Computed values

Q: What does r2SCAN give for K3Li2ZnF8 in C2/m?
A: The avg. Bader charge (K) is 0.90 e, the avg. Bader charge (Li) is 0.90 e, the avg. Bader charge (Zn) is 1.51 e and the avg. Bader charge (F) is -0.75 e.

Task: estimate the r2SCAN+U+rVV10 result for MnSb2F12 in P-1.
Answer: avg. Bader charge (Mn) 1.71 e, avg. Bader charge (Sb) 3.39 e and avg. Bader charge (F) -0.71 e

Q: What does r2SCAN give for Ni2MnGa in I4/mmm?
A: The avg. Bader charge (Ni) is -0.42 e, the avg. Bader charge (Mn) is 0.64 e and the avg. Bader charge (Ga) is 0.19 e.

Q: What does r2SCAN give for Mg4PdPt15 in P4/mmm?
A: The avg. Bader charge (Mg) is 1.66 e, the avg. Bader charge (Pd) is 0.18 e and the avg. Bader charge (Pt) is -0.46 e.

Q: What does r2SCAN give for MgIrAl5 in P4/mmm?
A: The avg. Bader charge (Mg) is 1.60 e, the avg. Bader charge (Ir) is -5.15 e and the avg. Bader charge (Al) is 0.71 e.

Q: What does r2SCAN+rVV10 give for In2Se2S in C2/m?
A: The avg. Bader charge (In) is 1.25 e, the avg. Bader charge (Se) is -0.75 e and the avg. Bader charge (S) is -1.01 e.

Q: What does r2SCAN+rVV10 give for Ba4IrI2Br in P2/m?
A: The avg. Bader charge (Ba) is 1.19 e, the avg. Bader charge (Ir) is -2.13 e, the avg. Bader charge (I) is -0.87 e and the avg. Bader charge (Br) is -0.88 e.

Q: What does r2SCAN give for SrGaOsO5 in C2/c?
A: The avg. Bader charge (Sr) is 1.66 e, the avg. Bader charge (Ga) is 1.93 e, the avg. Bader charge (Os) is 2.41 e and the avg. Bader charge (O) is -1.20 e.

Task: estimate the r2SCAN+rVV10 result for Ba3Sc2Bi4 in C2/m.
Answer: avg. Bader charge (Ba) 1.30 e, avg. Bader charge (Sc) 1.48 e and avg. Bader charge (Bi) -1.71 e

Q: What does r2SCAN give for Hf2Zr3Rh2 in C2/m?
A: The avg. Bader charge (Hf) is 0.79 e, the avg. Bader charge (Zr) is 0.95 e and the avg. Bader charge (Rh) is -2.22 e.

Q: What does r2SCAN+U give for Fe3O2(BO3) in P2/m?
A: The avg. Bader charge (Fe) is 1.63 e, the avg. Bader charge (B) is 2.41 e and the avg. Bader charge (O) is -1.46 e.

Task: estimate the r2SCAN result for Na3PdSc3O8 in R-3m.
Answer: avg. Bader charge (Na) 0.87 e, avg. Bader charge (Pd) 1.38 e, avg. Bader charge (Sc) 2.07 e and avg. Bader charge (O) -1.27 e